Computed values

crystal; symmetry; system; functional; remark; result
Ba2Bi2O7; Imma, #74; interstitial H atom; DD-RSH-CAM; -; "trap level Et − Ev (0/+) 2.29 eV; trap depth Ec − Et (0/+) 0.01 eV"
Sr2PuNbO6; C2/m, #12; -; r²SCAN; -; "hole effective mass at 18° from the normal to the bc plane 6.1 m_e; m*h,b 12 m_e; mh* (18° from c) 12 m_e"
TaTeSe; P2_1/m, #11; -; r2SCAN+rVV10; -; "Im ε_inter at ħω = 3 eV 4.8; Im ε_inter at ħω = 5 eV 10"
BaPdAlGa; R3m, #160; -; DFT-LDA; -; "D(E) averaged from about 0.2 eV below to about 0.2 eV above EF 0.758 states/eV per atom; average electron speed at the Fermi level 3.779 10⁵ m/s"
antiperovskite Nd3InN; -; -; r²SCAN; -; "Nd-projected mean phonon frequency 102 cm⁻¹; In-projected mean phonon frequency 92 cm⁻¹; N-projected mean phonon frequency 360 cm⁻¹"
Cs3TmSc2Te6; C2/m, #12; -; r2SCAN+rVV10 shifted to the HSE06 gap; 4f levels left out; "calculated E_onset − Eg 0.71 eV; energy at which direct absorption first reaches 10 per micrometre 2.49 eV; 589 nm absorption coefficient due to k-conserving transitions 0.00 per μm; ideal solar cell efficiency η (thickness L = 0.5 μm, direct absorption) 10.1 %"
Nb2TaMo4; R3m, #160; -; HSE; doubtful: it includes the strain energy of another functional's geometry; E_form -0.12 eV atom⁻¹
Hg0.1875Zn0.3125Mg0.5S/HgZnS (Hg fraction 0.375) heterostructure on a (001) GaAs substrate; -; -; HSE06 + SOC; -; "conduction band offset Ec(Hg0.375Zn0.625S) − Ec(Hg0.1875Zn0.3125Mg0.5S) -0.590 eV; valence band offset Ev(Hg0.1875Zn0.3125Mg0.5S) − Ev(Hg0.375Zn0.625S) -0.522 eV; calculated band gap Eg of Hg0.1875Zn0.3125Mg0.5S 2.944 eV; calculated band gap Eg of Hg0.375Zn0.625S 1.832 eV"
Mg6CdZnO8; P4/mmm, #123; n-type carriers; r2SCAN + SOC; -; "Seebeck coefficient S at T = 900 K and doping concentration 1e+18 cm⁻³ -499 μV/K; Seebeck coefficient S at T = 900 K and doping concentration 1e+19 cm⁻³ -303 μV/K; Seebeck coefficient S at T = 900 K and doping concentration 1e+20 cm⁻³ -129 μV/K"
KMg2AlF8; C2/m, #12; -; r2SCAN + SOC; -; r2SCAN gap with SOC 7.44 eV
Pd4AgS; C2/c, #15; -; r²SCAN; -; "average Bader charge of Pd 0.04 e; average Bader charge of Ag 0.11 e; average Bader charge of S -0.28 e"
Pt2GaSe3; P-3m1, #164; -; r2SCAN+rVV10; -; "unscreened Drude plasma energy 2.49 eV; lowest unscreened intraband plasma energy over electric-field directions 2.33 eV; lowest volume plasmon energy Ep 20.66 eV; solar absorptance of an opaque sample 46 %; luminous transmittance of a 10 nm thick film 22 %; spectral extent of optical hyperbolicity 0.00 eV"
Ca4Pd4Si3; C2/c, #15; -; r²SCAN; -; ρλ along the worst axis 39.8 ×10⁻¹⁶ Ω m²
Bi2Ti2O7; C2/m, #12; positive charge carriers (holes); r2SCAN + SOC; -; "Seebeck coefficient S at T = 300 K and doping concentration 1e+18 cm⁻³ 630 μV/K; Seebeck coefficient S at T = 300 K and doping concentration 1e+19 cm⁻³ 432 μV/K; Seebeck coefficient S at T = 300 K and doping concentration 1e+20 cm⁻³ 239 μV/K; Seebeck coefficient S at T = 300 K and doping concentration 1e+21 cm⁻³ 80 μV/K"
NaCaNb2O6; Pmn21; -; r²SCAN; -; bulk elastic modulus 162 GPa
BaGaGeH; P3m1; at 300 K; r²SCAN; -; "frequency below which phonons contribute 50% of κL in 100 nm grains 69 cm⁻¹; frequency below which phonons contribute 90% of κL in 100 nm grains 129 cm⁻¹"
Cd4BeSe5; I-4, #82; -; r2SCAN+rVV10; -; atomic volume 25.6 A^3/atom
MnPt; P4/mmm; -; MS-PBEl; -; total magnetic moment per atom 0.00 μB per atom
CsGa7; R-3m, #166; -; r2SCAN + SOC; The undoped crystal's own electrons and holes change the coefficient by 10 μV/K or more up to 10²⁰ per cm³ at 300 K, up to 10²⁰ at 600 K and up to 10²⁰ at 900 K, and the second set's often at heavier doping and lower temperature too. Those values, of which some even have their sign reversed, hang on the overlap, and on giving electrons and holes the same relaxation time. r2SCAN can close a real gap. HSE06 gives these bands no gap; "intrinsic thermopower at 300 K -28 μV/K; intrinsic thermopower at 600 K -43 μV/K; intrinsic thermopower at 900 K -49 μV/K"
CdHg3Zn2Se6; P3m1, #156; -; Stillinger-Weber (force field); without LO-TO splitting; ω_max(Γ) 314 cm⁻¹
Mg2GaCr3S8; R-3m, #166; -; r²SCAN; -; "rms atomic displacement of magnesium per Cartesian direction at 298 K 0.092 Å; rms atomic displacement of gallium per Cartesian direction at 298 K 0.093 Å; rms atomic displacement of chromium per Cartesian direction at 298 K 0.077 Å; rms atomic displacement of sulfur per Cartesian direction at 298 K 0.084 Å"
TiNb14V; P4/mmm, #123; -; r²SCAN; -; "average Bader charge of Ti 0.91 e; average Bader charge of Nb -0.08 e; average Bader charge of V 0.22 e"
LuBi3O6; R-3, #148; -; r²SCAN; -; "electron DOS effective mass 1.3 m_e; effective DOS Nc (T = 300 K) 3.9e+19 cm^-3; splitting between the lowest and second-lowest conduction bands 0.36 eV; effective mass of holes 2.1 m_e; mdh* 4.0 m_e; hole effective density of states (Nv) at 300 K 2e+20 cm^-3"
Mo2Ga2C; P6_3/mmc, #194; -; r²SCAN; -; "upper limit of the phonon spectrum 657 cm⁻¹; mean phonon frequency 258 cm⁻¹; ΘD from the first moment of the phonon DOS 495 K; largest phonon band gap 233 cm⁻¹; vibrational energy at 0 K 48.0 meV/atom; mass-specific isochoric heat capacity at 298 K 0.310 J/g·K"